YScV2Si4S4 [I4mm] by DFT-PBEsol => volume of the unit cell (24 atoms) 374.4 Å³
BaMgMoO$_5$ [P-1] by DFT-r2SCAN => volume of the unit cell (Z = 8) 992.0 Å³
AgNiCl$_4$ [P-1] by r2SCAN+rVV10 => volume of the unit cell (12 atoms) 257.4 Å³
ZrNi$_2$Si$_2$ [I4/mmm] by DFT-r2SCAN => volume of the unit cell (10 atoms) 135.6 Å³
PbSe$_2$ [P4$_2$/mnm] by DFT-PBEsol => volume of the unit cell 181.4 Å³, number of formula units Z 2, volume per atom 30.23 Å³
TiW2N3 [Cm] by SevenNet-0 (machine-learned potential) => volume of the unit cell (Z = 2) 124.0 Å³, volume per atom 10.33 Å³
Ag5Ta2Nb3S10 [R3m] by r2SCAN+rVV10 => volume of the unit cell (hexagonal axes) 1076 Å³, number of atoms in the cell 60, volume per atom 17.93 Å³
Rb$_3$NbO$_8$ [I-42m] by vdW-DF-cx => volume of the unit cell (24 atoms) 399.5 Å³
NiCu [R-3m] by DFT-r2SCAN => volume of the unit cell (hexagonal axes) 131.3 Å³, number of atoms in the cell 12
fluorite TiO$_2$ [Fm-3m] by DFT-PBE => volume of the unit cell (Z = 4) 113.3 Å³
Sr$_6$PtCu [P-31c] by DFT-r2SCAN => volume of the unit cell (16 atoms) 697.8 Å³, volume per atom 43.61 Å³
Ag$_2$In$_4$BiSbTe$_4$ [C222] by PET-MAD-S 1.6+D3(BJ) (machine-learned potential) => volume of the unit cell 821.8 Å³, number of atoms in the cell 24
CdIn$_2$SnN$_4$ [Pmn2$_1$] by r2SCAN+rVV10 => volume of the unit cell 247.4 Å³, number of formula units Z 2
In$_2$AlSb$_3$ [P3m1] by DFT-PBE => volume of the unit cell (12 atoms) 411.8 Å³
SrMnSn [P4/nmm] by PET-OMat-S (machine-learned potential) (remark: not the ground state) => volume of the unit cell (Z = 2) 170.7 Å³, volume per atom 28.45 Å³
C49 HfSi$_2$ [Cmcm] by DFT-PBEsol => volume of the unit cell 190.3 Å³, number of formula units Z 4
La$_3$N$_2$Pb [I4/mmm] by mBEEF => volume of the unit cell 293.5 Å³, number of atoms in the cell 12
KNaInHg [P4/nmm] by PET-OMat-S (machine-learned potential) => volume of the unit cell (Z = 2) 262.8 Å³
InB$_7$N$_8$ [Imm2] by DFT (LDA) => volume of the unit cell 319.8 Å³, number of atoms in the cell 32
LiAgIn$_2$S$_4$ [I-4] by AM05 => volume of the unit cell 380.3 Å³, number of formula units Z 2, volume per atom 23.77 Å³
NbReTe4 [Pmma] by r2SCAN+rVV10 => volume of the unit cell (24 atoms) 628.3 Å³
LiSr$_2$Be$_2$N$_3$ [C2/c] by DFT-PBE => volume of the unit cell (Z = 4) 440.3 Å³
RbNaCuP [P2$_1$/m] by DFT-PBEsol => volume of the unit cell 202.0 Å³, number of formula units Z 2
MgAl$_2$Se$_2$S$_2$ [P2] by PET-MAD-S 1.6+D3(BJ) (machine-learned potential) => volume of the unit cell (7 atoms) 161.5 Å³